First-principles data

With PBEsol, we obtain for SnGeO₄ (Pmma) (2 + 2 superlattice) a total (electronic + ionic) dielectric constant of 13.8.
With PBEsol, we obtain for BaSrTe₂ (P4/mmm) (at 3 GPa) (remark: doubtful) a total (electronic + ionic) dielectric constant of 12.0.
With PBEsol, we obtain for Ba₂ScNbO₆ (C2/m) (on the lattice of Sr2ScNbO6) a total (electronic + ionic) dielectric constant of 37.9. When unstrained Ba2ScNbO6 (phase not stated) is measured, the static permittivity is 35.7 (ceramic, microwave).
With r²SCAN and r²SCAN+rVV10, we obtain for InAl3Te4 (P63mc) a total (electronic + ionic) dielectric constant of 9.0.
Calculations on BaAsS₃ (P2₁/c) with r²SCAN and r²SCAN+rVV10 yield a total (electronic + ionic) dielectric constant of 8.8.
With r²SCAN, we obtain for KNa₂AuO₂ (Pnnm) a total (electronic + ionic) dielectric constant of 8.7.
With r²SCAN, we obtain for NaZn₂GaO₄ (I4̄2m) (+1% biaxial strain in the (110) plane) a total (electronic + ionic) dielectric constant of 7.5.
With r²SCAN+U and HSE06, we obtain for AgMnO₂ (C2/m) a total (electronic + ionic) dielectric constant of 9.9.
Calculations on InAl₃P₄ (P4̄3m) with r²SCAN yield a total (electronic + ionic) dielectric constant of 10.2.
With r²SCAN+U and HSE06, we obtain for Co5FeS8 (F-43m) a total (electronic + ionic) dielectric constant of 12.5.
With r²SCAN, we obtain for Na₃AlP₂ (Ibam) a total (electronic + ionic) dielectric constant of 14.9.
With r²SCAN and r²SCAN+rVV10, we obtain for TlGaSe₂ (I4/mcm) a total (electronic + ionic) dielectric constant of 30.5. Experimentally, TlGaSe2 (C2/c) has a static permittivity of 16 (single crystal, along c, approximate, weakly dependent on temperature and frequency).
With r²SCAN, we obtain for Cu2ZnSiTe2S2 (C2) a total (electronic + ionic) dielectric constant of 11.1.
Calculations on Al₄Cr₂O₉ (P3̄c1) with r²SCAN+U and HSE06 yield a total (electronic + ionic) dielectric constant of 10.1.
Calculations on SrH2PbO2BrCl (Cm) (+3% uniaxial strain along [100], other dimensions held) with r²SCAN yield a total (electronic + ionic) dielectric constant of 13.2.
With PBEsol, we obtain for K₂CdSiSe₄ (I4̄2m) a total (electronic + ionic) dielectric constant of 7.8.